{"compound": "strontium antimonide SrSb", "space_group": "P6₃/mmc", "method": "r2SCAN meta-GGA", "net moment [μB/atom]": 0.00}
{"compound": "Hg1 I2 Li2 Se1", "space_group": "Cmc2₁", "method": "r2SCAN+rVV10", "static permittivity": 7.8}